DFT results

Calculations on NiRh4Pt4 in I4/mmm with r2SCAN yield an Im ε_inter at ħω = 3 eV of 13 and an Im ε_inter at ħω = 5 eV of 4.7.

Calculations on zinc selenogallate in P-42m with r2SCAN yield a CBM effective mass of 0.16 m₀.

With r2SCAN, we obtain for ordered ScTa0.5Nb0.5O4 in Pnc2 a distance from Nb to its farthest first-shell neighbor of 2.148 Å.

With r²SCAN+rVV10, we obtain for a P6/mmm HfB2 (0001)/Fm-3m Co2FeSi (111) stack a work of separation (WoS) of 4.81 J/m2, a minimum atom–atom distance between film and substrate of 2.34 Å and a contact potential difference Φ(HfB2) − Φ(Co2FeSi) of 0.26 eV.

With r2SCAN, we obtain for LaYAu4 in C2/m a width of the photon-energy range with hyperbolic dispersion of 0.00 eV and an average interband ε₂ between 800 and 2500 nm of 22.

With r2SCAN, we obtain for Hf3NiC in Cmcm an Im ε_inter at ħω = 3 eV of 9.3 and an Im ε_inter at ħω = 5 eV of 8.3.

With r²SCAN+rVV10 with HSE06 band edges, we obtain for a Ta (110)/ZrO2 (101) (tetragonal zirconia structure) stack a Schottky barrier to the conduction band of 1.43 eV.

Calculations on Be7Sn8GeAs16 in I-4 with r²SCANh yield a computed electronic band gap of 0.00 eV.

With vdW-DF-cx, we obtain for Hf3Ti2S5Se5 in Cm (-3% biaxial strain in the (010) plane, other dimensions held) a computed electronic band gap of 0.00 eV.

Calculations on a vacant K site (Va_K) in KCuZrSe3 in Cmcm (under the most favorable growth conditions for the defect) with r²SCAN with HSE06 band edges yield a formation energy in the 0 charge state with the Fermi level at the valence band maximum of 0.12 eV and a formation energy in the -1 charge state with the Fermi level at the valence band maximum of 0.12 eV.

Calculations on ZnTaNbO6 in P-31c with r2SCAN yield a number of 3d electrons per zinc atom in filled states of 10, a centroid of the occupied Zn 3d PDOS (E_VBM = 0) of -4.05 eV, a number of 5d electrons per tantalum atom in filled states of 2.3, a centroid of the occupied Ta 5d PDOS (E_VBM = 0) of -3.60 eV, a number of 4d electrons per niobium atom in filled states of 2.5 and a centroid of the occupied Nb 4d PDOS (E_VBM = 0) of -3.64 eV.

Calculations on ordered Y2PSe0.5S0.5 in P2/m with r2SCAN yield an enthalpy of formation of -2.09 eV per atom.